First-principles data

formula	symmetry	case	theory	result	expt.
tetragonal Sc2HfInC	P4/mmm	-	LDA+SOC	electronic density of states near the Fermi level (within about 0.2 eV) 0.425 states/eV per atom	-
phoenicochroite (Pb2CrO5)	-	-	r2SCAN shifted to the HSE06 gap	index of refraction at 589 nm approximately perpendicular to the bc-plane 2.36; refractive index for 589 nm light polarised parallel to the b-axis 2.38; RI at 589 nm (4° from the c axis) 2.50	refractive index = 2.44 (phoenicochroite, at 589 nm, middle principal value)
Ba3Fe2PtO9	P63mc	-	r2SCAN+U	rms vibrational amplitude of barium in the c direction at 298 K 0.083 angstrom; u_rms,⊥c(Ba, 298 K) 0.075 angstrom; rms vibrational amplitude of iron in the c direction at 298 K 0.063 angstrom; u_rms,⊥c(Fe, 298 K) 0.064 angstrom; rms vibrational amplitude of platinum in the c direction at 298 K 0.053 angstrom; u_rms,⊥c(Pt, 298 K) 0.055 angstrom	-
orthorhombic HfTaNb3	Cmcm	-	DFT-r2SCAN	imaginary part of the interband dielectric function at 0.5 eV 125; imaginary part of the interband dielectric function at 0.75 eV 49; imaginary part of the interband dielectric function at 1 eV 26; imaginary part of the interband dielectric function at 1.25 eV 19; imaginary part of the interband dielectric function at 1.5 eV 14; imaginary part of the interband dielectric function at 2 eV 9.1	-
RhIrTaO6	P42nm	-	DFT-r2SCAN	Bader partial charge averaged over Rh sites 1.50 e; Bader partial charge averaged over Ir sites 1.83 e; Bader partial charge averaged over Ta sites 3.01 e; Bader partial charge averaged over O sites -1.06 e	-
monoclinic LaNbO4	P2/c	at T = 600 K	DFT-r2SCAN	lattice thermal conductivity κ_L in the a direction 3.0 W m⁻¹ K⁻¹; b-axis lattice thermal conductivity 2.4 W m⁻¹ K⁻¹; κ_ph ∥ c 3.0 W m⁻¹ K⁻¹	-
RbInO2	R-3m	-1.5% uniaxial strain along [0001]	BEEF-vdW	computed electronic band gap 2.03 eV	-
orthorhombic FeNi3	Imm2	-	DFT-r2SCAN	Fe atomic magnetic moment μ(Fe) 3.02 Bohr magnetons	FeNi3 (Cu3Au type, Pm-3m): ordered moment = 2.99 μB (for Fe, ordered state)